## ULiNaF₆ (P4₂nm)
r2SCAN+U results
atomic volume: 14.2 Å^3/atom

## ordered Ba₀.₅Sr₀.₅NbO₃ (P4/mmm)
r2SCAN results
avg. Bader charge (Ba): 1.55 e
avg. Bader charge (Sr): 1.64 e
avg. Bader charge (Nb): 2.48 e
avg. Bader charge (O): -1.36 e

## SnMn₂ZnO₆ (R3)
r2SCAN+U results
E_hull: 88 meV atom⁻¹
ρ: 5.96 g/cc
SOC-corrected formation energy: -1.879 eV/atom

## VCuLiO₄ (Imma)
r2SCAN+U results
E_hull: 1 meV atom⁻¹
ρ: 4.33 g/cc

## Sc₂Ba₃O₇ (I4/mmm)
r2SCAN results
mean atoms-in-molecules (AIM) basin volume for Ba: 23.5 Å^3
mean atoms-in-molecules (AIM) basin volume for Sc: 8.1 Å^3
mean atoms-in-molecules (AIM) basin volume for O: 14.6 Å^3

## Cu₂Ti₂P₃ (R-3m)
r2SCAN results
bulk modulus K: 140 GPa

## Bi₂NiCe (P4/nmm)
r2SCAN+rVV10 results
minimum Ni–Bi interatomic distance: 2.64 Å
minimum Ce–Ni interatomic distance: 3.17 Å
dNN(Bi–Bi): 3.21 Å

## Cu₃Se₂O₆F₂ (C2/m)
r2SCAN+rVV10 results
frequency of the highest phonon mode: 871 cm^-1
highest longitudinal-optic mode frequency at the Brillouin zone centre: 858 cm^-1
average phonon frequency: 326 cm^-1
ΘD from the first moment of the phonon DOS: 626 K
maximum phonon gap width Δω_max: 61 cm^-1
zero-point vibrational energy: 60.7 meV atom⁻¹

## Y2CoHfO6 (P21/c)
r2SCAN+U+rVV10 results
largest atom-resolved magnetic moment: 2.61 μ_B
magnetization: 0.00 T
energy of the lowest non-ferromagnetic order relative to the ferromagnetic state: -2 meV per magnetic atom

## K₂H₂MnOF₅ (P2₁/m)
r2SCAN results
remark: not the ground state
largest local spin magnetic moment μ_spin: 3.426 μ_B

## CuV₅ (Cmmm)
LDA results
electronic density of states near the Fermi level (within about 0.2 eV): 1.202 states/eV per atom

## Nb₄Ag₂O₁₁ (Cc)
r2SCAN results
remark: without LO-TO splitting
highest-frequency Γ mode without LO–TO splitting: 866 cm^-1

## BiAgCa₄ (C2/c)
r2SCAN results
orbital-resolved DOS at EF for Ca 3d (eV⁻¹ per Ca atom): 0.38
orbital-resolved DOS at EF for Ag 4d (eV⁻¹ per Ag atom): 0.019
orbital-resolved DOS at EF for Bi 6s (eV⁻¹ per Bi atom): 0.013
orbital-resolved DOS at EF for Bi 6p (eV⁻¹ per Bi atom): 0.12

## SiSe (Cmc2₁), hole-type charge carriers
r2SCAN with spin–orbit coupling results
remark: The undoped crystal's own electrons and holes change the coefficient by 10 μV/K or more up to 10¹⁸ per cm³ at 600 K and up to 10¹⁹ at 900 K, and the second set's often at heavier doping and lower temperature too. Those values, of which some even have their sign reversed, hang on the gap, and on giving electrons and holes the same relaxation time. r2SCAN usually makes a gap too narrow. HSE06 gives these bands a gap of 1.01 eV
highest power factor normalised by the relaxation time at 300 K: 8.2 ×10¹⁰ W/(m K² s)
highest power factor normalised by the relaxation time at 600 K: 19 ×10¹⁰ W/(m K² s)
highest power factor normalised by the relaxation time at 900 K: 30 ×10¹⁰ W/(m K² s)

## Mn₂Tl₃LiCl₉ (P-3m1)
r2SCAN+U results
atomic volume: 24.4 Å^3/atom

## CaPd2GaGe (P4/nmm), (100) surface, 8.3 Å film
mBEEF results
electronic density of states near the Fermi level (within about 0.2 eV): 0.522 states/eV per atom

## Cu3Au-type Zn₃Ti
r2SCAN results
relative change in magnetic moment per unit volumetric strain, (dM/M)/(dV/V): 2.13
bulk modulus: 112 GPa

## RuCoMn₂ (Imm2)
r2SCAN results
heat of formation: -0.10 eV/atom

## ordered Mg₀.₅Zn₀.₅Al (I4/mmm)
r2SCAN results
hyperbolic spectral bandwidth Δ(ħω): 0.00 eV
mean interband ε″ (800–2500 nm): 47

## stannite ZnCu₂GeS₄ (I-42m)
the study of doping limits (r2SCAN+rVV10, against HSE06's band edges) results
n-type dopability limit below the conduction-band minimum (CBM): 0.84 eV
p-type doping limit relative to the valence band maximum: 0.18 eV
lower of the n-type and p-type doping limits: 0.18 eV

## Ga₂CuAsS₂ (I-4m2)
HSE06 with spin–orbit coupling results
a-axis electrical conductivity per relaxation time σ/τ of the undoped material at 600 K: 6.2e-05 ×10¹⁸ per Ω m s
a-axis electrical conductivity per relaxation time σ/τ of the undoped material at 900 K: 0.0051 ×10¹⁸ per Ω m s
σcc/τ at zero doping and T = 600 K: 5.1e-05 ×10¹⁸ per Ω m s
σcc/τ at zero doping and T = 900 K: 0.0041 ×10¹⁸ per Ω m s

## InCa₂N (Cmcm)
LDA results
bulk modulus K: 54 GPa

## Nb2Sn (Fmmm)
AM05 results
atomic volume: 18.7 Å^3/atom

## WCsCl₆ (R-3)
r2SCAN+U+rVV10 results
E_hull: 8 meV atom⁻¹
ρ: 3.95 g/cc
observed: WCsCl6 (C2/c): density = 3.82 g/cm³ (single crystal)